According to r2SCAN meta-GGA, GdWO4Cl (space group C2/m) has a C11 of 143 GPa, a C12 of 39.9 GPa, a C13 of 63.3 GPa, a C22 of 156 GPa, a C23 of 27.0 GPa and a C33 of 116 GPa.

At the r2SCAN meta-GGA level, BaFeGe2 (space group C2/m) shows a C46 of -3.9 GPa.

At the r2SCAN meta-GGA level, CuSn2Sr (space group Cmcm) shows a C44 of 40.3 GPa, a C55 of 33.7 GPa and a C66 of 25.6 GPa.

At the r2SCAN+U level, Fe4OF6 (space group C2/c) shows a C11 of 176 GPa, a C12 of 88.8 GPa, a C13 of 88.5 GPa, a C22 of 164 GPa, a C23 of 90.4 GPa and a C33 of 181 GPa.

According to r2SCAN+rVV10, C12H16CoN2O8 (space group Imm2) has a C11 of 68.3 GPa, a C12 of 13.8 GPa, a C13 of 24.4 GPa, a C22 of 42.0 GPa, a C23 of 26.2 GPa and a C33 of 107 GPa.

At the r2SCAN meta-GGA level, Ir5Mo (space group Cmmm) shows a C44 of 257 GPa, a C55 of 283 GPa and a C66 of 251 GPa.

According to r2SCAN meta-GGA, Sr6BiAl(BO3)6 (space group R-3) has a C11 of 138 GPa, a C12 of 47.3 GPa, a C13 of 63.7 GPa, a C33 of 196 GPa, a C44 of 43.9 GPa and a C14 of -0.8 GPa.

At the r2SCAN meta-GGA level, Ca7Mg2N6 (space group C2/m) shows a C44 of 54.0 GPa, a C55 of 69.9 GPa, a C66 of 62.9 GPa, a C15 of 11.4 GPa, a C25 of 27.1 GPa and a C35 of -4.0 GPa.